DFT results

With vdW-DF-cx, we obtain for Sr2N (distrontium nitride) (R-3m) a density of 3.66 g/cm^3, an energy relative to competing phases of -90 meV/atom and an electronic DOS g(EF) of 0.33 per eV per atom. When it is measured, the density is 3.547 g/cm³ (X-ray).
Calculations on K2CuPt2O6 (C2/m) with r²SCAN yield a density of 6.83 g/cm^3.
Calculations on ZrHf2Mo (P4/mmm) with r²SCAN yield a density of 10.98 g/cm^3, an average nearest-neighbor distance of 2.920 angstrom, a unit cell dimension a of 3.354 angstrom, a unit cell dimension c of 7.310 angstrom and a ⟨d⟩ from the Hf site to its 13 NNs of 3.119 angstrom.
Calculations on Ca2Ta2O7 (calcium pyrotantalate) (Imma) with r²SCAN yield a density of 6.46 g/cm^3, an energy relative to competing phases of 21 meV/atom and an energy of cohesion of 6.94 eV atom⁻¹.
With r²SCAN, we obtain for A15 V3Ge (Pm-3n) a density of 7.05 g/cm^3.
Calculations on CoNi3 (P63/mmc) with r²SCAN yield a density of 9.21 g/cm^3.
Calculations on amorphous La60Hf40 oxide with r2SCAN+rVV10 (remark: a learned potential made the glass) yield a density of 7.320 g/cm^3, a Young modulus of 92.371 GPa, a ⟨CN_cation⟩ of 6.423, a mean bond distance of 2.340 angstrom and a ΔE_form of -3.741 eV atom⁻¹.
Calculations on CuNi3O6 (R3) with r²SCAN yield a density of 6.18 g/cm^3, an energy relative to competing phases of 15 meV/atom, an energy of cohesion of 4.45 eV atom⁻¹ and an electronic DOS g(EF) of 0.22 per eV per atom.
With r²SCAN, we obtain for Bi3SbO7 (P-1) a density of 8.65 g/cm^3, an energy relative to competing phases of -13 meV/atom and an energy of cohesion of 4.09 eV atom⁻¹.
With r2SCAN+U, we obtain for CrZrF6 (I4/mmm) a density of 3.06 g/cm^3.
With r²SCAN, we obtain for Ba2GaSe3 (P-1) a density of 4.64 g/cm^3, an energy relative to competing phases of 37 meV/atom and an energy of cohesion of 4.21 eV atom⁻¹.
Calculations on amorphous Bi0.39Zr0.24Ba0.1Te0.27O1.705 with r2SCAN+rVV10 (remark: a learned potential made the glass) yield a density of 6.449 g/cm^3, a Young modulus of 46.708 GPa, a ⟨CN_cation⟩ of 5.212, a mean bond distance of 2.240 angstrom and a ΔE_form of -2.029 eV atom⁻¹.